Simulation summary

Task: estimate the r2SCAN+rVV10 result for AgP15 (P-1).
Answer: F_vib(50 K) 52 meV per atom, F_vib(100 K) 50 meV per atom, F_vib(200 K) 37 meV per atom, F_vib(298 K) 16 meV per atom, F_vib(600 K) -87 meV per atom and F_vib(1000 K) -280 meV per atom

Q: What does r2SCAN+U give for monoclinic Ba₂Ni₃O₈ (C2/m)?
A: The F_vib(50 K) is 69 meV per atom, the F_vib(100 K) is 67 meV per atom, the F_vib(200 K) is 59 meV per atom, the F_vib(298 K) is 43 meV per atom, the F_vib(600 K) is -41 meV per atom and the F_vib(1000 K) is -207 meV per atom.